Computed values

Calculations on MnPd2 (space group Immm, orthorhombic) with MACE-MPA-0 (machine-learned potential) (remark: not the ground state) yield a volume of 15 Å3/atom.